Simulation summary

* ZnF2 [Pa-3]: r2SCAN volume of the unit cell (Z = 4) 126.1 Å³